{"formula": "SiAsCl", "sg": "Pmn21", "xc": "rev-vdW-DF2", "formation energy [eV per atom]": -0.57}
{"formula": "potassium molybdenum fluoride KMo2F7", "sg": "Fm-3m", "case": "double counting: following, kelvin: 600", "xc": "PBEsol+DMFT at 600 K", "magnetic ions' share of the states at the poorer edge of the gap by DMFT, taken as 0 if there is no gap or a wide band sets it [%]": 89}
{"formula": "barium silver gold antimonide Ba2AgAuSb2", "sg": "P-6m2", "xc": "PBE", "formation energy [eV per atom]": -0.87}
{"formula": "FeBrCl", "sg": "P2/m", "case": "element: Fe", "xc": "PBEsol+U+V (U and V by linear response)", "band gap by PBEsol+U+V [eV]": 2.90}